First-principles data

With r²SCAN+U, we obtain for CuPdO₂ in Pmna, No. 53 a unit cell volume (Z = 2) of 92.80 Å³.
With r²SCAN+SOC, we obtain for NbZr₂CN₂ in I4mm, No. 107 a conventional cell volume of 142.9 Å³, a number of atoms in the cell of 12 and a volume per atom of 11.91 Å³.
Calculations on MnNiRhSn in F4̄3m, No. 216 with DFT (r2SCAN) yield a cell volume V (Z = 4) of 234.7 Å³.
With hybrid DFT (HSE06), we obtain for RuRh in Pmma, No. 51 a unit cell volume of 53.24 Å³, a number of atoms in the cell of 4 and a volume per atom of 13.31 Å³.
With DFT (r2SCAN), we obtain for BaLa₂ZnS₅ in I4/mcm, No. 140 a unit cell volume of 877.0 Å³ and a number of formula units Z of 4.
With DFT (r2SCAN), we obtain for BaAg₂Ga in R3̄m, No. 166 a cell volume (hexagonal axes) of 318.5 Å³ and a number of atoms in the cell of 12.
Calculations on IrPTe in Pbca, No. 61 with hybrid DFT (HSE06) yield a volume of the conventional unit cell (24 atoms) of 446.4 Å³.
With PET-OMat-S (machine-learned potential), we obtain for CdCuSb₂ in Amm2, No. 38 a unit-cell volume of 208.4 Å³ and a number of atoms in the cell of 8.